Computed values

orthorhombic Ca₂ZnAs₂ (space group Cmc2₁)
functional: r2SCAN
remark: signs depend on the cell's orientation
ions' part of the Pockels coefficient (r33): -0.36 pm/V
ions' part of the Pockels coefficient (r23): 0.49 pm/V
ions' part of the Pockels coefficient (r51): -0.10 pm/V
ions' part of the Pockels coefficient (r13): 0.37 pm/V
ions' part of the Pockels coefficient (r42): -0.38 pm/V

orthorhombic Rb₂LiVO₄ (space group Cmc2₁)
functional: r2SCAN
remark: signs depend on the cell's orientation
ions' part of the Pockels coefficient (r51): -1.68 pm/V
ions' part of the Pockels coefficient (r13): -1.27 pm/V
ions' part of the Pockels coefficient (r33): 1.39 pm/V
ions' part of the Pockels coefficient (r23): 0.38 pm/V
ions' part of the Pockels coefficient (r42): 0.25 pm/V

monoclinic LaGaSe₂ (space group Cm)
functional: r2SCAN and r2SCAN+rVV10
remark: signs depend on the cell's orientation
ions' part of the Pockels coefficient (r33): 3.83 pm/V
ions' part of the Pockels coefficient (r23): -0.97 pm/V
ions' part of the Pockels coefficient (r13): -1.15 pm/V
ions' part of the Pockels coefficient (r21): -1.07 pm/V
ions' part of the Pockels coefficient (r11): -0.71 pm/V
ions' part of the Pockels coefficient (r31): -0.49 pm/V